| compound | symmetry | functional | result |
|---|---|---|---|
| Nb5Pd4P4 | I4/m | DFT-PBEsol | cell volume (26 atoms) 381.9 Å³ |
| CsHf3Sb2 | P-3m1 | r2SCAN+rVV10 | cell volume V 796.1 Å³; number of formula units Z 4 |
| bcc Sn | - | PET-OMat-S (machine-learned potential) | volume of the conventional unit cell 55.37 Å³; number of atoms in the cell 2 |
| NbSn2Bi | P4/nmm | r2SCAN+rVV10 | unit-cell volume (8 atoms) 221.2 Å³ |
| ZnCdSSe | Cm | DFT (r2SCAN) | cell volume 383.9 Å³; number of atoms in the cell 16 |
| delafossite CuScO2 | R-3m | DFT (r2SCAN) | unit cell volume (hexagonal axes) 152.5 Å³; number of formula units Z 3; volume per atom 12.71 Å³ |
| Sn6SSe5 | Amm2 | rev-vdW-DF2 | conventional cell volume 633.7 Å³; number of formula units Z 2; volume per atom 26.41 Å³ |
| Pb2ZrTiO6 | P4mm | r2SCANh | unit cell volume 136.9 Å³; number of atoms in the cell 10 |
| Ag2InF5 | Immm | r2SCAN+D3(BJ)-ATM | conventional cell volume (16 atoms) 234.4 Å³ |
| HgMoNiIr | I4/mmm | DFT (LDA) | unit-cell volume 228.0 Å³; number of formula units Z 4 |
| ScAsS | P4/nmm | optPBE-vdW | conventional cell volume (Z = 2) 111.7 Å³ |
| Ag2CeAs2 | P-3m1 | PET-OMat-S (machine-learned potential) | cell volume V 111.3 Å³; number of formula units Z 1 |
| Cu2Mg11O13 | C2/m | DFT (r2SCAN) | unit-cell volume (52 atoms) 484.1 Å³ |
| TaSbAs | P1 | PET-MAD-S 1.6 (machine-learned potential) | unit cell volume (Z = 2) 122.2 Å³; volume per atom 20.36 Å³ |
| ilmenite-type LiTaO3 | R-3 | vdW-DF2 | volume of the unit cell (hexagonal axes, 30 atoms) 359.5 Å³ |
| α-Ce3Al | - | MS2 | conventional cell volume 205.1 Å³; number of formula units Z 2 |